First-principles data

Crystal; Space group; Method; Real part of the relative permittivity at 633 nm; Imaginary dielectric function ε2(633 nm)
Pd4AgAu; Cmmm; r2SCAN meta-GGA; -11; 17
TaV3Mo8; Cmmm; r2SCAN meta-GGA; -3.1; 28